Computed values

Ag₅Pd₂La₄ in P2/m | mBEEF (remark: doubtful: it includes the strain energy of another functional's geometry) | energy of formation: -0.51 eV/atom